Computed values

compound  space group  functional  interband ε2 averaged over 800–2500 nm
BiSc₄SbSe₂  #10  r²SCAN  12
Ti₆ZrSb₆  #191  r²SCAN  35
Pt₆Pd₅Sc  #71  r²SCAN  65
Al₇Zn₂Y₃  #166  r²SCAN  51
Co3RhSe8  C2/m  r2SCAN+rVV10  25
PdIr₃La₂Sb₄  #115  r²SCAN  27
TmFe6Sn6  P6/mmm  r²SCAN  36
BiZrHfAs  #186  r²SCAN  34
Al₂Zr₂Y  #127  r²SCAN  25
Rh₄ScLa₂Si₃  #115  r²SCAN  30
Rh₅Nb₂Ta  #55  r²SCAN  50
Ga₂Au₃Pd₃  #189  r²SCAN  29
Y₃C₂  #167  r²SCAN  11
Ti5Ru6Sn  Immm  r²SCAN  19
Cu₄RuSc₅  #123  r²SCAN  19
ScZrSb  I4/mmm  r²SCAN  29
Y3Cu4Ge4  Immm  r²SCAN  31
Al₅Ni₂  #194  r²SCAN  46
Pd₆Mg₂Te  #189  r²SCAN  41
Re₄ThSi₂  #58  r²SCAN  23
Rh₃RuLa₂As₄  #115  r²SCAN  27
NiZr₃S  #62  r²SCAN  41
AgPtCa₆Sr₂  #225  r²SCAN  24
Cu₄ScY₂Ge₄  #71  r²SCAN  20
Ti2MnGa  P4/mmm  r²SCAN  25
Ag₂Te₃  #166  r2SCAN+rVV10  54
Mg3Zn4Ga4  Immm  r²SCAN  29
Gd2RuOsP2O2  P-4m2  r²SCAN  3.3
AlY₂Ge₂  #71  r²SCAN  19
Ga₃Pt₄ZrLa₂  #115  r²SCAN  36
PdRh₃La₂Sb₄  #115  r²SCAN  26
Ga₂CuBa₂  #12  r²SCAN  30